Calculated properties

formula	symmetry	method	result
ZrO2	P42/nmc	PET-OMat-S+D3(BJ) (machine-learned potential)	volume of the unit cell (Z = 2) 67.85 Å³
InTe	P63/mmc	r2SCAN+D3(BJ)	volume of the conventional unit cell (Z = 4) 288.9 Å³